{"compound": "orthorhombic V5Fe5Si6", "space_group": "Amm2, No. 38", "method": "DFT-r2SCAN", "net magnetic moment [μB per formula unit]": 4.77}
{"compound": "Zn2Fe3MoO8", "space_group": "Cm", "method": "DFT-HSE06", "net magnetic moment [μB per formula unit]": 0.00}
{"compound": "NiGaSi", "space_group": "R-3m", "method": "DFT-r2SCAN", "net magnetic moment [μB per formula unit]": 0.00}
{"compound": "tetragonal Ag2CdSnS4", "space_group": "I-4, No. 82", "method": "r2SCAN+rVV10", "net magnetic moment [μB per formula unit]": 0.00}
{"compound": "RaTeI", "space_group": "P4bm", "method": "r2SCAN+rVV10", "net magnetic moment [μB per formula unit]": 0.00}
{"compound": "BaSrDyTaO6", "space_group": "F-43m", "method": "DFT-HSE06", "remark": "another spin order may be lower", "net magnetic moment [μB per formula unit]": 5.0}
{"compound": "tetragonal MgPd2Sn", "space_group": "I4/mmm, No. 139", "method": "DFT-r2SCAN", "net magnetic moment [μB per formula unit]": 0.00}
{"compound": "tetragonal BaSrCa2Pt", "space_group": "P4/mmm, No. 123", "method": "DFT-r2SCAN", "net magnetic moment [μB per formula unit]": 0.59}
{"compound": "CeZr2GeO8", "space_group": "I-42m", "method": "DFT-r2SCAN", "net magnetic moment [μB per formula unit]": 0.00}
{"compound": "orthorhombic CoPd", "space_group": "Pmma, No. 51", "method": "DFT-PBEsol", "net magnetic moment [μB per formula unit]": 2.23}
{"compound": "trigonal PtIBr", "space_group": "P3m1, No. 156", "method": "r2SCAN+D4", "net magnetic moment [μB per formula unit]": 0.00}
{"compound": "hexagonal CsVCl3", "space_group": "P63/mmc", "method": "HLE17", "remark": "other calculations of this phase find no net moment", "net magnetic moment [μB per formula unit]": 3.0}
{"compound": "tetragonal Ag2HgSnTe4", "space_group": "I-4, No. 82", "method": "r2SCAN+rVV10", "net magnetic moment [μB per formula unit]": 0.00}
{"compound": "rhombohedral Sr2Mg3Hg", "space_group": "R-3m, No. 166", "method": "DFT-r2SCAN", "net magnetic moment [μB per formula unit]": 0.00}
{"compound": "monoclinic Tl2CeP2S7", "space_group": "P21/c, No. 14", "method": "DFT (LDA)", "net magnetic moment [μB per formula unit]": 1.00}
{"compound": "monoclinic Ba2CuSi2O7", "space_group": "C2/c, No. 15", "method": "r2SCAN+U", "net magnetic moment [μB per formula unit]": 0.00}